DFT results

ordered Sn₀.₅Ge₀.₅ [P3m1] was studied in DFT (PBE), where its cell volume V (4 atoms) equals 96.46 Å³.
Within r2SCAN meta-GGA, Al2 C2 Hf1 Ti3 [P3m1] is found to have a unit cell volume of 116.5 Å³, a number of formula units Z of 1 and a volume per atom of 14.56 Å³.
Ca2 P1 [R3̄m] was studied in r2SCAN meta-GGA, where its unit-cell volume (hexagonal axes, 9 atoms) equals 316.0 Å³.
CuPt-ordered Ga₀.₅Al₀.₅As [R3m] was studied in r2SCAN meta-GGA, where its volume of the unit cell (hexagonal axes) equals 273.9 Å³ and its number of atoms in the cell equals 12.